First-principles data

At the PBEsol level, CsRbH₂ (Cmmm, No. 65) (under +1.2% of biaxial strain in the (110) plane) shows a lattice parameter a of 5.086 angstrom, a lattice parameter b of 5.197 angstrom and a c of 7.361 angstrom.

According to r²SCAN+SOC, Cu2TlAlSe3S (P1) has a formation energy referenced to the I-4 phases of Cu₂TlAlSe₄ and Cu₂TlAlS₄ of 2.034 meV/atom.

According to r²SCAN+rVV10, CrGeOS (Amm2, No. 38) has a DOS at the Fermi level of 0.21 per eV per atom.

At the r²SCAN+rVV10 level, melt-quenched amorphous Zn₁₃.₂Al₁₂.₈In₁₁.₁Ga₅.₅O₅₇.₄ (remark: a learned potential made the glass; this method failed its lab check; its conductivities tend to be low) shows a κ_AF(300 K) of 0.797 W/m·K and a heat diffusivity at 300 K of 0.314 mm²/s.